## TiS5 (Cmcm)
r2SCAN + SOC results
remark: The undoped crystal's own electrons and holes change the coefficient by 10 μV/K or more up to 10¹⁹ per cm³ at 300 K, up to 10¹⁹ at 600 K and up to 10²⁰ at 900 K, and the second set's often at heavier doping and lower temperature too. Those values, of which some even have their sign reversed, hang on the gap, and on giving electrons and holes the same relaxation time. r2SCAN usually makes a gap too narrow. HSE06 gives these bands a gap of 0.06 eV
intrinsic Seebeck coefficient at 300 K: -8 μV/K
intrinsic Seebeck coefficient at 600 K: -13 μV/K
intrinsic Seebeck coefficient at 900 K: -8 μV/K

## Zr5Bi (R32), (11-23) surface
r2SCAN results
surface energy per unit area: 1.43 J/m^2

## In3GaP2Sb2(11-20) (R3m), 10.8 Å thick film
LDA results
calculated band gap: 0.72 eV

## Sr4Pt2Zn3 (C2/m)
r2SCAN results
absorptive part of the interband relative permittivity at 0.5 eV: 56
absorptive part of the interband relative permittivity at 0.75 eV: 40
absorptive part of the interband relative permittivity at 1 eV: 32
absorptive part of the interband relative permittivity at 1.25 eV: 24
absorptive part of the interband relative permittivity at 1.5 eV: 19
absorptive part of the interband relative permittivity at 2 eV: 11

## Sr5Cu2O8 (I4/mmm), neutral Sr vacancy (site 2 of 2), 45-atom cell, from the pure elements
HSE06 results
remark: doubtful: it includes the strain energy of another functional's geometry
formation energy E_f: 8.36 eV

## AgZn3InO5 (P1)
MACE-MPA-0 (machine-learned potential) results
minimum optical phonon frequency ω_min at the Γ point (imaginary modes negative): 42.47 cm-1

## In5Ge3 (P-4m2)
r2SCAN results
ρ_calc: 6.51 g cm⁻³
cohesive energy: 2.93 eV per atom
total density of states (TDOS) at EF: 0.32 per eV per atom

## Zr2CO (R3m), with the lattice vectors of Ti2CO
HSE06 results
DOS near EF (about ±0.2 eV): 0.110 states/eV per atom

## trigonal ZrSe2(0001) contacted by orthorhombic Pt2Ge3(001)
r2SCAN+rVV10 with HSE06 band edges results
remark: this method failed a lab check: a barrier's change between two metals on one substrate
n-type SBH: 0.16 eV
p-type SBH: 0.69 eV

## Cu6InSn (Pmm2)
r2SCAN results
stiffness coefficient c11: 214 GPa
stiffness coefficient c12: 94.1 GPa
stiffness coefficient c13: 104 GPa
stiffness coefficient c22: 184 GPa
stiffness coefficient c23: 90.9 GPa
stiffness coefficient c33: 155 GPa

## SrCaZnSbP (Cmc21)
r2SCAN+rVV10 results
mean force-constant self-term for Sr: 74 N/m
mean force-constant self-term for Ca: 59 N/m
mean force-constant self-term for Zn: 100 N/m
mean force-constant self-term for Sb: 100 N/m
mean force-constant self-term for P: 106 N/m

## cubic CaTiO3
rev-vdW-DF2 results
length of lattice vector a: 3.859 Å
experiment: a = 3.81 Å (E2_1 (perovskite type), listed as cubic, diffraction)